Calculated properties

According to DFT (r2SCAN), monoclinic cesium rubidium fluoride Cs5RbF6 (space group C2/m) has an energy above hull of 4 meV/atom, a cohesive energy of 3.64 eV/atom and a density of 4.54 g/cm³.
At the DFT (r2SCAN) level, tetragonal intermetallic CeGa6 (space group P4/nbm) shows a net moment of 0.00 μB per atom.
At the DFT (r2SCAN) level, cubic intermetallic Sc12Fe6In (space group Im-3) shows a field gradient Vzz (In) of 0.00 ×10²¹ V/m².
According to DFT (r2SCAN), orthorhombic intermetallic LaPd4Ga (space group Cmmm) has an elastic constant (C11) of 187 GPa, an elastic constant (C12) of 99.9 GPa, an elastic constant (C13) of 94.4 GPa, an elastic constant (C22) of 204 GPa, an elastic constant (C23) of 97.3 GPa and an elastic constant (C33) of 229 GPa.